PET-MAD-S 1.6 (machine-learned potential) gives In2AlPAs2 [Cm] a unit cell volume of 306.4 Å³ and a number of formula units Z of 2.